Simulation summary

compound	space group	theory	volume of the unit cell [Å³]	number of formula units Z
Mn5Zn	#65	PBEsol	132.6	2